Computed values

ZrCo₂Sb₂ [P3̄m1], at 6 gigapascals by PBEsol+DMFT -> electronic specific-heat coefficient γ 11.185 mJ/(mol K²)
CrFe₅Pt [R3m] by PBEsol+DMFT -> electronic specific-heat coefficient γ 104.51 mJ/(mol K²)
ordered MnGaAl₀.₅In₀.₅ [Pmm2], Pmm2 ordering, 0% unlike pairs by PBEsol+DMFT -> electronic specific-heat coefficient γ 36.45 mJ/(mol K²)
Rh₂PtAl₄ [C2/m] by PBEsol+DMFT -> electronic specific-heat coefficient γ 4.319 mJ/(mol K²)
PdNi₅Te₆Se₂ [R3m], at 2 gigapascals by PBEsol+DMFT -> electronic specific-heat coefficient γ 29.39 mJ/(mol K²)
TaNb₂N₃ [Cm] by PBEsol+DMFT -> electronic specific-heat coefficient γ 0.540 mJ/(mol K²)
SmRu2Ge2 [I4/mmm], (100) surface, 4.2 Å film by PBEsol+DMFT -> electronic specific-heat coefficient γ 24.955 mJ/(mol K²)
Ba₃Nb₂TiO₉ [P3̄m1] by PBEsol+DMFT -> electronic specific-heat coefficient γ 14.76 mJ/(mol K²)
ordered VS₀.₄Se₀.₈Te₀.₈ [P3m1] by PBEsol+DMFT -> electronic specific-heat coefficient γ 14.292 mJ/(mol K²)
CaCuFeGe₂ [I4̄m2], (001) in-plane biaxial strain of -1.2% by PBEsol+DMFT (remark: not the ground state) -> electronic specific-heat coefficient γ 29.095 mJ/(mol K²)
MoIr₂Al [P4/mmm] by PBEsol+DMFT -> electronic specific-heat coefficient γ 2.776 mJ/(mol K²)
BaMnN₃(100) surface [Cmcm], 4.2 Å slab by PBEsol+DMFT -> electronic specific-heat coefficient γ 24.325 mJ/(mol K²)
ZrNi₂SiGe [I4mm], m/n superlattice, m = 1, n = 1 by PBEsol+DMFT -> electronic specific-heat coefficient γ 6.600 mJ/(mol K²)
CoAg2Cu3 [P3m1] by PBEsol+DMFT -> electronic specific-heat coefficient γ 48.492 mJ/(mol K²)
RbMoSeO₆ [P312] by PBEsol+DMFT -> electronic specific-heat coefficient γ 5.040 mJ/(mol K²)
Nb₂Mg [I4/mmm] by PBEsol+DMFT -> electronic specific-heat coefficient γ 9.801 mJ/(mol K²)
TiPd₂Sn, (100) slab, ~8 Å slab cut parallel to {110} of the tetragonal parent structure, with Rh occupying the outermost Pd sites by PBEsol+DMFT -> electronic specific-heat coefficient γ 20.876 mJ/(mol K²)
Ti₃Ru [Fm3̄m], at 2.5 gigapascals by PBEsol+DMFT -> electronic specific-heat coefficient γ 23.464 mJ/(mol K²)
trititanium aluminide (Ti3Al) [Pm3̄m], at the lattice parameters of Ti₃In by PBEsol+DMFT -> electronic specific-heat coefficient γ 14.368 mJ/(mol K²)
Cu₂Co₂In₃Sn [Pmm2] by PBEsol+DMFT -> electronic specific-heat coefficient γ 45.096 mJ/(mol K²)
Pd₂PtNi₃ [R3̄m] by PBEsol+DMFT -> electronic specific-heat coefficient γ 59.682 mJ/(mol K²)
La2Ni4AuSb3 [P-4m2] by PBEsol+DMFT -> electronic specific-heat coefficient γ 12.92 mJ/(mol K²)
IrRuZnGa [F4̄3m], (110) in-plane biaxial strain of -2% by PBEsol+DMFT -> electronic specific-heat coefficient γ 10.536 mJ/(mol K²)
Ba2NbO4 [I4/mmm] by PBEsol+DMFT -> electronic specific-heat coefficient γ 12.033 mJ/(mol K²)
Ni2B [I4/mcm] by PBEsol+DMFT -> electronic specific-heat coefficient γ 5.535 mJ/(mol K²)
YNbP₂ [R3̄m], at the lattice parameters of YHfP₂ by PBEsol+DMFT -> electronic specific-heat coefficient γ 4.680 mJ/(mol K²)
Co4Ni [Immm], (010) surface, 7.0 Å film by PBEsol+DMFT -> electronic specific-heat coefficient γ 102.80 mJ/(mol K²)
HfVSe3Te [Pm] by PBEsol+DMFT -> electronic specific-heat coefficient γ 39.300 mJ/(mol K²)
CaCo2As2 [P4/nmm], (100) surface, 6.1 Å film by PBEsol+DMFT -> electronic specific-heat coefficient γ 16.540 mJ/(mol K²)
Ni2SeTe2 [P-1], (001) surface, 5.0 Å film by PBEsol+DMFT -> electronic specific-heat coefficient γ 12.180 mJ/(mol K²)
Heusler TaNi₂Ga by PBEsol+DMFT -> electronic specific-heat coefficient γ 5.392 mJ/(mol K²)
Pd₃Cd [P6₃/mmc] by PBEsol+DMFT -> electronic specific-heat coefficient γ 2.616 mJ/(mol K²)